Simulation summary

Calculations on Cs2 Pb1 Se3 (#12) with PBEsol yield a unit cell volume (Z = 4) of 962.4 Å³ and a volume per atom of 40.10 Å³. Calculations on ScTe2 (P-3m1) with vdW-DF-cx yield a unit cell volume of 85.89 Å³ and a number of atoms in the cell of 3. With r²SCAN, we obtain for La1 Rh1 Si1 (#62) a unit cell volume of 234.2 Å³ and a number of atoms in the cell of 12. Calculations on Al1 Cu1 Rh1 (#47) with PBEsol yield a unit-cell volume (9 atoms) of 140.1 Å³ and a volume per atom of 15.57 Å³.